Calculated properties

LuBi [P63/mmc] was studied in r2SCAN+rVV10, where its volume of the conventional unit cell (4 atoms) equals 120.0 Å³.
Within PBE+D3(BJ), 1T-PtSe<sub>2</sub> [P-3m1, No. 164] is found to have a volume of the conventional unit cell of 59.38 Å³ and a number of formula units Z of 1.
α-Bi<sub>2</sub>O<sub>2</sub>(SeO<sub>3</sub>) [Aem2, No. 39] was studied in r²SCAN, where its volume of the conventional unit cell equals 1036 Å³ and its number of formula units Z equals 8.
LaRuC2 [Cmcm] was studied in GGA-PBEsol, where its volume of the conventional unit cell equals 222.8 Å³, its number of atoms in the cell equals 16 and its volume per atom equals 13.93 Å³.
SrPbGeSe<sub>4</sub> [Ama2, No. 40] was studied in r²SCAN, where its volume of the conventional unit cell equals 818.5 Å³ and its number of formula units Z equals 4.
Ga<sub>3</sub>AlP<sub>4</sub> [Cm, No. 8] was studied in PET-MAD-S 1.6 (machine-learned potential), where its volume of the conventional unit cell equals 325.6 Å³ and its number of formula units Z equals 2.
PbTi<sub>2</sub>O<sub>6</sub> [Pbcn, No. 60] was studied in r2SCANh, where its volume of the conventional unit cell equals 400.3 Å³ and its number of atoms in the cell equals 36.
Li<sub>5</sub>InF<sub>8</sub> [I-4m2, No. 119] was studied in r²SCAN, where its volume of the conventional unit cell equals 263.8 Å³ and its number of atoms in the cell equals 28.
TiTaVSi<sub>6</sub> [P2, No. 3] was studied in r²SCAN, where its volume of the conventional unit cell equals 123.1 Å³ and its number of atoms in the cell equals 9.
Na3TaS4 [I-42m] was studied in GGA-PBEsol, where its volume of the conventional unit cell (16 atoms) equals 446.2 Å³.
Within TM, Mg<sub>4</sub>ZnGa [P4/mmm, No. 123] is found to have a volume of the conventional unit cell of 114.2 Å³ and a number of atoms in the cell of 6.
Within r2SCAN, at 300 K with vibrations, chalcopyrite CuGaSe<sub>2</sub> is found to have a volume of the conventional unit cell (16 atoms) of 352.6 Å³.